Crystal & Symmetry & Method & Result \\
\hline
rhombohedral SrTa2N2 & R-3m, rhombohedral & r2SCAN meta-GGA & unit cell volume (hexagonal axes, Z = 3) 215.1 Å³ \\
monoclinic yttrium metaphosphate & Cc, monoclinic & r2SCAN0 & volume of the unit cell (52 atoms) 762.8 Å³ \\
trigonal TiMnTe4 & P-3m1, trigonal & rev-vdW-DF2 & unit cell volume (6 atoms) 154.2 Å³ \\
rhombohedral Ni3Pd2Ga10 & R-3m, rhombohedral & r2SCAN meta-GGA & cell volume V (hexagonal axes, 45 atoms) 710.5 Å³ \\
monoclinic RbSnH & P21/m, monoclinic & r2SCAN meta-GGA & cell volume V (Z = 2) 184.2 Å³; volume per atom 30.71 Å³ \\
orthorhombic Cd8S3O2SeTe2 & Pmm2, orthorhombic & SevenNet-0 (machine-learned potential) & unit cell volume (16 atoms) 420.8 Å³ \\
rhombohedral Ta3C2 & R-3c, rhombohedral & r2SCAN meta-GGA & volume of the conventional unit cell (hexagonal axes) 383.4 Å³; number of formula units Z 6; volume per atom 12.78 Å³ \\
MgBe4S5 & I-4 & r2SCAN meta-GGA & cell volume V (20 atoms) 317.4 Å³; volume per atom 15.87 Å³ \\
orthorhombic Ti4Ni2Si3Ge & Amm2, orthorhombic & DFT (PBEsol) & unit cell volume (20 atoms) 276.2 Å³; volume per atom 13.81 Å³ \\
hexagonal ScGa3C3 & P-6m2, hexagonal & PET-MAD-S 1.6 (machine-learned potential) & cell volume (7 atoms) 98.75 Å³ \\
monoclinic Y3Co2Sn3 & C2/m, monoclinic & MACE-MPA-0 (machine-learned potential) & volume of the conventional unit cell 358.9 Å³; number of atoms in the cell 16 \\
monoclinic AgSeO3 & P21/m, monoclinic & DFT (PBEsol) & conventional cell volume (20 atoms) 242.6 Å³ \\